First-principles data

Task: estimate the GGA-PBEsol result for Ba2CuZn (space group R3m).
Answer: lowest q = 0 optical phonon frequency ν_opt (minus sign if imaginary) 45.00 1/cm, phonon contribution to the basal-plane electrical resistivity at room temperature 30.77 μΩ cm, c-axis resistivity due to electron-phonon scattering at room temperature 48.43 μΩ cm, λep 0.404 and electronic mean free path at room temperature 5.779 nm